{"compound": "Pd8AgGe2", "space_group": "Immm", "method": "r2SCAN", "energy above the convex hull [meV/atom]": 36, "cohesive energy (E_coh) [eV per atom]": 4.25, "total density of states (TDOS) at EF [per eV per atom]": 0.39, "bare Sommerfeld coefficient [mJ/(mol K²)]": 10.0, "volumetric mass density [g cm⁻³]": 10.87}
{"compound": "Sb2Br9", "space_group": "P-3m1", "method": "r2SCAN+rVV10", "energy above the convex hull [meV/atom]": 125, "cohesive energy (E_coh) [eV per atom]": 2.08, "total density of states (TDOS) at EF [per eV per atom]": 0.27, "bare Sommerfeld coefficient [mJ/(mol K²)]": 7.0, "volumetric mass density [g cm⁻³]": 3.62, "ΔEf with SOC [eV per atom]": -0.357}
{"compound": "MnNb3S6", "space_group": "P6322", "method": "r2SCAN", "S_vib(50 K) [J/(mol K)]": 13, "S_vib(100 K) [J/(mol K)]": 58, "S_vib(200 K) [J/(mol K)]": 160, "S_vib(298 K) [J/(mol K)]": 241, "S_vib(600 K) [J/(mol K)]": 403, "S_vib(1000 K) [J/(mol K)]": 528}
{"compound": "La2Pt3AuSn4", "space_group": "P-4m2", "method": "r2SCAN", "energy above the convex hull [meV/atom]": 12, "cohesive energy (E_coh) [eV per atom]": 5.06, "total density of states (TDOS) at EF [per eV per atom]": 0.41, "bare Sommerfeld coefficient [mJ/(mol K²)]": 9.6, "volumetric mass density [g cm⁻³]": 11.05, "ΔEf with SOC [eV per atom]": -0.904}
{"compound": "Y2GaAs", "space_group": "Cmcm", "method": "r2SCAN", "energy above the convex hull [meV/atom]": 15, "cohesive energy (E_coh) [eV per atom]": 4.76, "total density of states (TDOS) at EF [per eV per atom]": 0.38, "bare Sommerfeld coefficient [mJ/(mol K²)]": 3.64, "volumetric mass density [g cm⁻³]": 5.46}
{"compound": "Pt3Zn5Sn2", "space_group": "P63/mmc", "method": "PET-MAD, harmonic, on a structure that the potential relaxed and DFT didn't", "upper-to-lower edge frequency ratio of the lowest phonon band gap (machine-learning potential, 1 if no gap)": 1, "MLIP zero-point energy E_ZPE [meV/atom]": 23.0, "harmonic lattice entropy at 298 K from ML force field phonons [J/(mol K)]": 410}
{"compound": "Rh4Ni", "space_group": "C2/m", "method": "PBEsol+DMFT", "electronic heat capacity coefficient [mJ/(mol K²)]": 24.575}
{"compound": "TiAg", "space_group": "P4/mmm", "method": "PBEsol+DMFT", "electronic heat capacity coefficient [mJ/(mol K²)]": 8.904}
{"compound": "Ca3Ag2InAl6", "space_group": "R-3m", "method": "r2SCAN", "energy above the convex hull [meV/atom]": 30, "cohesive energy (E_coh) [eV per atom]": 3.33, "total density of states (TDOS) at EF [per eV per atom]": 0.38, "bare Sommerfeld coefficient [mJ/(mol K²)]": 10.8, "volumetric mass density [g cm⁻³]": 4.07}
{"compound": "testibiopalladite (PdSbTe)", "method": "r2SCAN", "energy above the convex hull [meV/atom]": 0.0, "cohesive energy (E_coh) [eV per atom]": 3.35, "total density of states (TDOS) at EF [per eV per atom]": 0.44, "bare Sommerfeld coefficient [mJ/(mol K²)]": 3.15, "volumetric mass density [g cm⁻³]": 8.18, "ΔEf with SOC [eV per atom]": -0.366}
{"compound": "TiVC2", "space_group": "P-6m2", "method": "PBEsol", "entropy (298.15 K) [J/(mol K)]": 51.76}
{"compound": "Mg2GaSbN4", "space_group": "Pmn21", "method": "r2SCAN", "constant-volume heat capacity at 50 K [J/(mol K)]": 14.4, "constant-volume heat capacity at 100 K [J/(mol K)]": 48.0, "constant-volume heat capacity at 200 K [J/(mol K)]": 105.6, "constant-volume heat capacity at 298 K [J/(mol K)]": 141.6, "constant-volume heat capacity at 600 K [J/(mol K)]": 181.6, "constant-volume heat capacity at 1000 K [J/(mol K)]": 192.8}
{"compound": "NiCu3In2", "space_group": "P-3m1", "system": "+2.4% biaxial strain in the (10-10) plane", "method": "PBEsol+DMFT", "electronic heat capacity coefficient [mJ/(mol K²)]": 4.818}
{"compound": "Rh7Sn3B2", "space_group": "Cmmm", "method": "r2SCAN", "energy above the convex hull [meV/atom]": 81, "cohesive energy (E_coh) [eV per atom]": 5.41, "total density of states (TDOS) at EF [per eV per atom]": 0.33, "bare Sommerfeld coefficient [mJ/(mol K²)]": 9.4, "volumetric mass density [g cm⁻³]": 10.54, "ΔEf with SOC [eV per atom]": -0.382}
{"compound": "LiEu2Ge3", "space_group": "Pnnm", "method": "r2SCAN", "energy above the convex hull [meV/atom]": 4, "cohesive energy (E_coh) [eV per atom]": 3.63, "total density of states (TDOS) at EF [per eV per atom]": 0.61, "bare Sommerfeld coefficient [mJ/(mol K²)]": 8.70, "volumetric mass density [g cm⁻³]": 6.24}
{"compound": "Ti2Co3CuGa2", "space_group": "Pn-3m", "system": "double counting: fixed, bands: pbesol, kelvin: 600", "method": "PBEsol+DMFT at 600 K with a fixed double counting", "percentage of magnetic-ion-derived states at the poorer edge of the DMFT gap Eg, reported as 0 if Eg is zero or set by a wide band [%]": 0.00, "electronic heat capacity coefficient by DMFT [mJ/(mol K²)]": 34.4}